Calculated properties

Within r2SCAN meta-GGA, trigonal barium titanate [P-3m1, No. 164] is found to have a B_0 of 148 GPa. In experiments on BaTiO3 (P4mm), the bulk modulus is 161.92 GPa.
tetragonal ordered Zr₂.₅Ti₀.₅In₂ [P4/mmm, No. 123] was studied in r2SCAN meta-GGA, where its B_0 equals 100 GPa.
Within HSE06 hybrid DFT, tetragonal LaHfAs (lanthanum hafnium arsenide) [P4/nmm, No. 129] is found to have a B_0 of 85 GPa.
monoclinic Sn₆Te₅Se [C2/m, No. 12] was studied in DFT (PBEsol), where its B_0 equals 48 GPa.